DFT results

We ran r2SCAN on the (110) surface of Pd8Te (space group I4/mmm) and found that its surface energy γ is 1.34 J/m². We ran TASK on BeCN2 (space group I-4m2) (+4.5% biaxial strain in the (001) plane, other dimensions held) and found that its calculated min. direct gap is 5.694 eV. We ran r2SCAN+rVV10 on C2/c Cu6Sn5(100) on Cmcm ZrSi(001) and found that its W_sep is 2.39 J/m², its shortest interatomic distance across the interface is 2.33 Å and its ΔΦ (Cu6Sn5 relative to ZrSi) is 0.869 eV. We ran r2SCAN on La6Ir3Au2 (space group C2/m) and found that its 5d-projected local density of states at the Fermi level per eV per lanthanum atom is 0.58, its 4f-projected local density of states at the Fermi level per eV per lanthanum atom is 0.060, its 5d-projected local density of states at the Fermi level per eV per iridium atom is 0.081 and its 5d-projected local density of states at the Fermi level per eV per gold atom is 0.023. When CsNp2Se6 (space group C2/m) is calculated with r2SCAN+rVV10, the normalized first moment of the occupied Se 4p projected density of states about EF is -2.89 eV. When La3NiAl (space group P42/mnm) is calculated with r2SCAN, the dNN(Ni–Ni) is 2.56 Å, the nearest-neighbour bond length d(La–Ni) is 2.64 Å and the nearest-neighbour bond length d(Ni–Al) is 2.81 Å. When KNa2P3O9 (space group P-1) is calculated with r2SCAN, the shear elastic modulus is 17.3 GPa, the Young's modulus is 44.3 GPa, the Poisson's ratio ν is 0.28, the density is 2.69 g/cc, the bulk modulus is 33.0 GPa and the universal elastic anisotropy (AU) is 0.98. We ran MACE-MPA-0 (machine-learned potential) on SrIrGe3 (space group I4mm) (+1.5% uniaxial strain along [110], other dimensions held) and found that its strain-induced change in total energy is 1.661 meV atom⁻¹ and its uniaxial stress (tension positive) is 1.678 GPa. When the (Sn_Ga–Hf_In) defect complex in IGZO (space group P2/m) (an ordered alloy) is calculated with HSE06 (remark: Hf_In–Sn_Ga(+2) can rearrange into a lower defect; shallow levels aren't counted), the stable charge state for all Fermi levels in the gap is 2 e. When wurtzite MgTe (space group P63mc) is calculated with PBEsol, the formation energy is -0.82 eV/atom. When it is measured, the formation enthalpy is -208 kJ/mol (wurtzite (B4), 298 K). We ran r2SCAN on CaPd5Si (space group P4/mmm) and found that its real relative permittivity (n² − k²) at 633 nm is 2.5 and its imaginary dielectric function ε2(633 nm) is 21. We ran HSE06 on the (v_N–S_N) defect complex in w-aluminum nitride (remark: S_N–v_N(+4) may not be converged) and found that its pairing energy for EF at the VBM (isolated defects minus complex) is -1.25 eV.